DFT results

At the r²SCAN level, GaScZn in P-6m2, No. 187 shows a volume of the conventional unit cell of 51.78 Å³ and a number of atoms in the cell of 3.

According to r²SCAN, Cl₃HOTl₄ in P1, No. 1 has a unit-cell volume (Z = 1) of 246.6 Å³.

At the PET-MAD-S 1.6 (machine-learned potential) level, VMoP2 in P3m1 shows a volume of the unit cell (16 atoms) of 221.3 Å³.

According to SevenNet-0 (machine-learned potential), Al₂N₄TaZr in P2/m, No. 10 has a unit cell volume (8 atoms) of 82.15 Å³ and a volume per atom of 10.27 Å³.

According to HSE06, CaMgO₆TaY in F-43m, No. 216 has a volume of the unit cell (40 atoms) of 477.4 Å³.

At the PBEsol level, As₂Ga₄NP in I-42m, No. 121 shows a volume of the unit cell of 298.3 Å³, a number of formula units Z of 2 and a volume per atom of 18.64 Å³.

According to PBEsol, AgTi5 in P-6m2 has a unit-cell volume (Z = 1) of 100.1 Å³.

At the PBE level, Al₄AsN₃ in P-43m, No. 215 shows a unit cell volume of 106.9 Å³, a number of formula units Z of 1 and a volume per atom of 13.37 Å³.

At the PET-MAD-S 1.6+D3(BJ) (machine-learned potential) level, GaN₄Sc₃ in Cm, No. 8 shows a unit cell volume of 203.0 Å³, a number of formula units Z of 2 and a volume per atom of 12.69 Å³.

At the PET-OMat-S (machine-learned potential) level, Na2AsPS4 in P1 shows a unit cell volume of 197.2 Å³ and a number of atoms in the cell of 8.

According to PBE, millerite (NiS) in R3m has a cell volume (hexagonal axes, 18 atoms) of 249.5 Å³ and a volume per atom of 13.86 Å³.

At the r²SCAN+rVV10 level, Bi₂F₈O₄Pb₅ in P-1, No. 2 shows a unit cell volume (Z = 1) of 340.1 Å³.